DFT results

Formula & Symmetry & Case & Functional & Remark & Result \\
\hline
perovskite calcium hafnium sulfide & - & Al(Hf) center, Δμ at the growth limit of lowest defect ΔHf & r2SCAN with HSE06 band edges & further charges may be stable & E_form (EF at midgap) 0.71 eV \\
C3H20Cl2N2O5Pt & P-1 & - & r2SCAN+rVV10 & - & CBM effective mass 4.20 m_0 \\
BaSrMgAsP & Cmc21 & - & r2SCAN+rVV10 & - & effective hole mass along the crystallographic c axis 0.39 m_0; m*h,a 0.99 m_0; b-axis hole effective mass 1.2 m_0 \\
Y12Pt6In & Im-3 & - & DFT (r2SCAN) & - & nearest-neighbour bond length d(Y–Pt) 2.69 angstrom; nearest-neighbour bond length d(Y–In) 3.50 angstrom \\
VMoCoPt & Pmmm & - & DFT (r2SCAN) & - & rigidity modulus 128 GPa; Young's modulus E 326 GPa; Poisson's ratio σ 0.27; volumetric mass density 12.3 g/cm3; modulus of hydrostatic compression 239 GPa; universal anisotropy index (5G_V/GR + KV/KR − 6) 0.91 \\
Zr6AlTe2 & P-62m & - & DFT (r2SCAN) & - & imaginary part of the interband dielectric function at 0.5 eV 64; imaginary part of the interband dielectric function at 0.75 eV 41; imaginary part of the interband dielectric function at 1 eV 31; imaginary part of the interband dielectric function at 1.25 eV 36; imaginary part of the interband dielectric function at 1.5 eV 37; imaginary part of the interband dielectric function at 2 eV 23 \\
HfGeC6 & P63mc & - & DFT (r2SCAN) & - & magnetic moment 0.00 Bohr magnetons per atom \\
Ba4ErRu3O12 & Cm & - & DFT (r2SCAN) & - & nearest-neighbour bond length d(Ru–O) 1.92 angstrom; nearest-neighbour bond length d(Er–O) 2.18 angstrom; nearest-neighbour bond length d(Ba–O) 2.76 angstrom \\